Mg3ZnSe3Te [Pm] by HSE06 => unit cell volume 216.5 Å³, number of formula units Z 1
orthorhombic sodium palladium chromium fluoride Na2PdCrF7 [Imma, #74] by PET-OMat-S (machine-learned potential) => unit cell volume 617.5 Å³, number of formula units Z 4
Ho5Tl3 [P63/mcm] by r²SCAN => unit cell volume (Z = 2) 453.9 Å³
triclinic barium titanium nitride Ba4TiN4 [P-1, #2] by r²SCAN => unit cell volume 381.8 Å³, number of formula units Z 2, volume per atom 21.21 Å³
tetragonal magnesium mercury lead phosphide MgHgPb2P4 [I-4, #82] by PET-OMAD-S (machine-learned potential) => unit cell volume 420.5 Å³, number of formula units Z 2, volume per atom 26.28 Å³
trigonal Ge3Si [P3m1, #156] by PBE+D3(BJ) => unit cell volume 178.4 Å³, number of formula units Z 2, volume per atom 22.30 Å³
cubic lead magnesium titanium oxide PbMg3Ti4O12 [Im-3, #204] by r²SCAN => unit cell volume (Z = 2) 420.4 Å³, volume per atom 10.51 Å³
CuO [P42/mmc] by r²SCAN => unit cell volume 43.15 Å³, number of atoms in the cell 4
rhombohedral iridium platinum boride Ir6PtB3 [R3m, #160] by r²SCAN => unit cell volume (hexagonal axes) 365.1 Å³, number of formula units Z 3, volume per atom 12.17 Å³
cubic intermetallic WRh7 [Fm-3m, #225] by PBEsol => unit cell volume 438.4 Å³, number of atoms in the cell 32
half-Heusler NiYSb by r²SCAN => unit cell volume 253.7 Å³, number of atoms in the cell 12
cubic cesium gadolinium silver chloride Cs2GdAgCl6 [Fm-3m, #225] by PET-OMat-S (machine-learned potential) => unit cell volume (Z = 4) 1295 Å³
monoclinic Ba6N3Br2F [C2/m, #12] by r²SCAN => unit cell volume (24 atoms) 664.8 Å³
LiGaGe2N4 [I-4] by r2SCAN+rVV10 => unit cell volume 173.3 Å³, number of formula units Z 2
rhombohedral InBAsSb [R3m, #160] by PBE => unit cell volume (hexagonal axes) 285.3 Å³, number of atoms in the cell 12
cubic boron phosphide [Fm-3m, #225] by GFN1-xTB (tight binding) => unit cell volume 84.84 Å³, number of atoms in the cell 8